According to DFT (PBEsol), L12 AgPt3 has a conventional cell volume of 61.21 Å³ and a number of atoms in the cell of 4.
According to r2SCAN meta-GGA, Ga2TeS (space group R-3m) has a unit-cell volume (hexagonal axes) of 257.3 Å³ and a number of formula units Z of 3.
According to PET-MAD-S 1.6 (machine-learned potential), Si has a cell volume of 161.3 Å³, a number of atoms in the cell of 8 and a volume per atom of 20.17 Å³.
According to DFT (PBEsol), Cd2In3GaO8 (space group R-3m) has a cell volume (hexagonal axes) of 555.3 Å³ and a number of atoms in the cell of 42.
According to r2SCAN+rVV10, BiLuSe3 (space group R3m) has a cell volume (hexagonal axes) of 415.2 Å³, a number of formula units Z of 3 and a volume per atom of 27.68 Å³.
According to PET-OMAD-S (machine-learned potential), BeSiTa (space group P63/mmc) has a cell volume (Z = 2) of 76.07 Å³ and a volume per atom of 12.68 Å³.
At the r2SCAN meta-GGA level, NaNb12O33Ta (space group Pmmm) shows a unit-cell volume (Z = 1) of 719.6 Å³.
According to HSE06+D3, AlInSe3 (space group Cmc21) has a unit cell volume of 490.2 Å³ and a number of atoms in the cell of 20.
At the PBEsol+D3(BJ) level, Al4S3Se (space group Cm) shows a unit-cell volume of 341.0 Å³ and a number of formula units Z of 2.
According to r2SCAN+rVV10, Br4Cs2Zn (space group Pnma) has a unit cell volume of 1029 Å³, a number of atoms in the cell of 28 and a volume per atom of 36.76 Å³.
At the SevenNet-l3i5 (machine-learned potential) level, InN2Sc (space group R-3m) shows a unit-cell volume (hexagonal axes) of 296.8 Å³, a number of atoms in the cell of 24 and a volume per atom of 12.36 Å³.
According to r2SCAN+rVV10, Ba2O10W3 (space group C2/m) has a unit cell volume of 802.8 Å³ and a number of formula units Z of 4.